First-principles data

Compound  Symmetry  Theory  Remark  Result
SrLaN3  P4/mmm  r2SCAN  -  unit cell volume (Z = 1) 85.50 Å³
In3PAsSb  C222  PBEsol  -  conventional cell volume 701.4 Å³; number of atoms in the cell 24
Cs2SnO2  P212121  r²SCAN+rVV10  -  unit cell volume 535.2 Å³; number of atoms in the cell 20; volume per atom 26.76 Å³
NaCl-type caesium bromide  -  r2SCAN  -  volume of the conventional unit cell (8 atoms) 392.4 Å³; volume per atom 49.05 Å³
chalcopyrite copper gallium ditelluride  -  r²SCAN0  -  cell volume (Z = 4) 434.7 Å³; volume per atom 27.17 Å³
matlockite-type barium chlorofluoride  P4/nmm  r²SCAN+rVV10  -  volume of the conventional unit cell (6 atoms) 137.6 Å³; volume per atom 22.94 Å³
CoNiSi4  P4/mmm  PBEsol  -  cell volume 75.83 Å³; number of atoms in the cell 6
Mg5LaY2  I4/mmm  PBEsol  -  unit cell volume 420.1 Å³; number of atoms in the cell 16
Ag2In  Cmcm  PET-OMAD-S (machine-learned potential)  -  volume of the conventional unit cell (12 atoms) 218.8 Å³; volume per atom 18.24 Å³
V2NbRu  P4/mmm  PET-OMAD-S (machine-learned potential)  -  unit-cell volume (Z = 1) 56.07 Å³
PrMn2ZnP3  Cmcm  PBE  -  unit cell volume 553.6 Å³; number of atoms in the cell 28
Cu2GaAlS4  C2  PBEsol  doubtful: it relaxed to a cell whose proportions differ from the given one's by over 8%  cell volume V 289.9 Å³; number of formula units Z 2
Ag16BiAl7B8Se32  P-4  r²SCANh  -  unit-cell volume (Z = 1) 1418 Å³; volume per atom 22.15 Å³
Ti3IrRh2  P4/mmm  PBEsol  -  volume of the conventional unit cell (6 atoms) 86.88 Å³
hexagonal La2O3  P-3m1  r2SCAN  -  volume of the conventional unit cell 82.15 Å³; number of formula units Z 1
silver tetrachlorogallate  C2/m  MACE-MPA-0+D3(BJ) (machine-learned potential)  -  unit cell volume 285.0 Å³; number of formula units Z 2